Computed values

## ScNi3B2 (scandium nickel boride) [P6/mmm, No. 191]
PBEsol+DMFT results
linear specific heat coefficient γ: 11.784 mJ/(mol K²)

## Sc3InS (scandium indium sulfide) [Pm-3m, No. 221]
DFT (r2SCAN) results
ΔE_hull: 112 meV per atom
cohesive energy: 4.51 eV atom⁻¹
density of states at the Fermi level: 0.49 per eV per atom
unrenormalized Sommerfeld coefficient γ_0: 5.75 mJ/(mol K²)
theoretical density: 4.22 g/cm3

## Zr3NiO (zirconium nickel oxide) [Cmcm, No. 63]
PBEsol+DMFT results
linear specific heat coefficient γ: 8.495 mJ/(mol K²)

## a-Hf–Si–O (25.3 at.% Hf, 8 at.% Si and 66.7 at.% O)
r2SCAN+rVV10 results
remark: a learned potential made the glass
vibrational contribution to the entropy at room temperature: 2.26 k_B per atom
zero-point energy: 76.3 meV per atom

## Cu2InGaO4 (copper indium gallium oxide) [P-3m1, No. 164]
DFT (r2SCAN) results
heat capacity at constant volume (50 K): 35.2 J/(mol K)
heat capacity at constant volume (100 K): 74.4 J/(mol K)
heat capacity at constant volume (200 K): 128.8 J/(mol K)
heat capacity at constant volume (298 K): 157.6 J/(mol K)
heat capacity at constant volume (600 K): 187.2 J/(mol K)
heat capacity at constant volume (1000 K): 194.4 J/(mol K)

## VHfSe2Te2 [P3m1, No. 156]
PBEsol+DMFT results
linear specific heat coefficient γ: 39.510 mJ/(mol K²)

## La-Ni-Sn compound LaNiSn2 [Cmcm, No. 63]
DFT (r2SCAN) results
heat capacity at constant pressure (T = 300 K): 99.2 J/(mol K)
heat capacity per unit mass at room temperature: 0.228 kJ/(kg K)
electronic contribution to the heat capacity: 1.2 J/(mol K)

## Magnéli phase Ti5O9
DFT (r2SCAN) results
ΔE_hull: 0.0 meV per atom
cohesive energy: 6.78 eV atom⁻¹
density of states at the Fermi level: 0.23 per eV per atom
unrenormalized Sommerfeld coefficient γ_0: 7.4 mJ/(mol K²)
theoretical density: 4.31 g/cm3
measured: cohesive energy 6.5731 eV per atom (triclinic, 0 K), density 4.31 g/cm³ (triclinic, X-ray density)

## Zr-Mn-Pd compound ZrMnPd6 [P4/mmm, No. 123]
DFT (r2SCAN) results
ΔE_hull: 1 meV per atom
cohesive energy: 4.81 eV atom⁻¹
density of states at the Fermi level: 0.61 per eV per atom
unrenormalized Sommerfeld coefficient γ_0: 11.44 mJ/(mol K²)
theoretical density: 10.53 g/cm3

## Cs3B12H12Br [R-3m, No. 166]
DFT (r2SCAN) results
S_vib(50 K): 84 J/(mol K)
S_vib(100 K): 168 J/(mol K)
S_vib(200 K): 280 J/(mol K)
S_vib(298 K): 378 J/(mol K)
S_vib(600 K): 655 J/(mol K)
S_vib(1000 K): 930 J/(mol K)

## antiperovskite Ni3MgC
DFT (r2SCAN) results
ΔE_hull: 53 meV per atom
cohesive energy: 4.77 eV atom⁻¹
density of states at the Fermi level: 0.96 per eV per atom
unrenormalized Sommerfeld coefficient γ_0: 11.35 mJ/(mol K²)
theoretical density: 6.51 g/cm3
measured: Sommerfeld coefficient 33.6 mJ/(mol K²) (cubic anti-perovskite)

## La3Pt2Zn9 [Immm]
DFT (r2SCAN) results
ΔE_hull: 53 meV per atom
cohesive energy: 3.15 eV atom⁻¹
density of states at the Fermi level: 0.42 per eV per atom
unrenormalized Sommerfeld coefficient γ_0: 13.9 mJ/(mol K²)
theoretical density: 8.71 g/cm3
formation enthalpy with spin-orbit coupling: -0.539 eV atom⁻¹

## Sr5Mg2Sb5F [Cmcm]
r2SCAN+rVV10 results
ΔE_hull: 0.0 meV per atom
cohesive energy: 3.64 eV atom⁻¹
density of states at the Fermi level: 0.04 per eV per atom
unrenormalized Sommerfeld coefficient γ_0: 1.3 mJ/(mol K²)
theoretical density: 4.73 g/cm3
formation enthalpy with spin-orbit coupling: -1.473 eV atom⁻¹

## NdPt2In7 [I4/mmm]
ab initio molecular dynamics (r2SCAN+rVV10, at a learned potential's melting point) results
latent heat of fusion (AIMD): 205 kJ/mol
ΔV_fus/V_solid: 5.9 %
volume of the solid at the calculated melting point from ab initio molecular dynamics: 23.96 Å³/atom
mass density of the liquid phase from first-principles molecular dynamics at the computed melting point: 8.76 g/cm3
mean self-diffusion coefficient D of the liquid at the calculated melting temperature from ab initio molecular dynamics: 1.0 10⁻⁵ cm²/s
AIMD density of states at the Fermi level of the liquid at the calculated melting point: 0.46 per eV and atom

## Mg-Hf-Zr compound MgHfZr4 [P21/m, No. 11]
DFT (r2SCAN) results
ΔE_hull: 115 meV per atom
cohesive energy: 5.05 eV atom⁻¹
density of states at the Fermi level: 1.12 per eV per atom
unrenormalized Sommerfeld coefficient γ_0: 15.90 mJ/(mol K²)
theoretical density: 6.80 g/cm3
formation enthalpy with spin-orbit coupling: 0.091 eV atom⁻¹

## NiIrSi [F-43m]
DFT (r2SCAN) results
ΔE_hull: 0.0 meV per atom
cohesive energy: 6.06 eV atom⁻¹
density of states at the Fermi level: 0.39 per eV per atom
unrenormalized Sommerfeld coefficient γ_0: 2.73 mJ/(mol K²)
theoretical density: 11.49 g/cm3
formation enthalpy with spin-orbit coupling: -0.565 eV atom⁻¹

## Mg-Rh-Pt compound Mg2RhPt9 [P4/mmm, No. 123]
DFT (r2SCAN) results
ΔE_hull: 4 meV per atom
cohesive energy: 5.43 eV atom⁻¹
density of states at the Fermi level: 0.87 per eV per atom
unrenormalized Sommerfeld coefficient γ_0: 24.5 mJ/(mol K²)
theoretical density: 17.48 g/cm3
formation enthalpy with spin-orbit coupling: -0.412 eV atom⁻¹

## AlB2N3 [Imm2, No. 44]
DFT (r2SCAN) results
min. optical phonon freq. at Γ (imag. as negative): 367.7 cm⁻¹
direction-averaged CLTE at room temperature: 2.557 10⁻⁶/K
mean Gruneisen parameter ⟨γ⟩ (300 K): 0.930
isobaric heat capacity at room temperature: 66.66 J/(mol K)
standard entropy at 298.15 K: 35.058 J/(mol K)

## Sr-Pt-Cu-Ga compound SrPt2CuGa [I-4m2, No. 119]
DFT (r2SCAN) results
ΔE_hull: 81 meV per atom
cohesive energy: 4.65 eV atom⁻¹
density of states at the Fermi level: 0.40 per eV per atom
unrenormalized Sommerfeld coefficient γ_0: 4.75 mJ/(mol K²)
theoretical density: 10.48 g/cm3
formation enthalpy with spin-orbit coupling: -0.649 eV atom⁻¹

## La-Pd compound La2Pd3 [Cmce, No. 64]
DFT (r2SCAN) results
ΔE_hull: 72 meV per atom
cohesive energy: 4.83 eV atom⁻¹
density of states at the Fermi level: 0.61 per eV per atom
unrenormalized Sommerfeld coefficient γ_0: 7.15 mJ/(mol K²)
theoretical density: 8.74 g/cm3

## Ni2Sb3Te [Pm, No. 6]
DFT (r2SCAN) results
ΔE_hull: 13 meV per atom
cohesive energy: 3.40 eV atom⁻¹
density of states at the Fermi level: 0.42 per eV per atom
unrenormalized Sommerfeld coefficient γ_0: 6.00 mJ/(mol K²)
theoretical density: 7.83 g/cm3
formation enthalpy with spin-orbit coupling: -0.197 eV atom⁻¹

## Hf-Pd-In compound HfPdIn [P-62m, No. 189]
DFT (r2SCAN) results
ΔE_hull: 9 meV per atom
cohesive energy: 4.89 eV atom⁻¹
density of states at the Fermi level: 0.37 per eV per atom
unrenormalized Sommerfeld coefficient γ_0: 2.64 mJ/(mol K²)
theoretical density: 11.62 g/cm3
formation enthalpy with spin-orbit coupling: -0.601 eV atom⁻¹

## BaSi2As2 [P42mc, No. 105]
r2SCAN+rVV10 results
S_vib(50 K): 20.5 J/(mol K)
S_vib(100 K): 58.0 J/(mol K)
S_vib(200 K): 118.0 J/(mol K)
S_vib(298 K): 161.0 J/(mol K)
S_vib(600 K): 243.0 J/(mol K)
S_vib(1000 K): 305.5 J/(mol K)

## MgGdBO4 [Pnma, No. 62]
harmonic phonons (r2SCAN, with PBEsol's Born charges) results
upper edge divided by lower edge of the lowest-frequency gap in the r2SCAN phonon spectrum (set to 1 without a gap): 1.06
DFT-r2SCAN zero point energy: 85.2 meV per atom
DFT (r2SCAN) vibrational entropy at T = 298 K: 108.5 J/(mol K)
harmonic phonon specific heat C_ph at 298 K using the r2SCAN functional: 116.9 J/(mol K)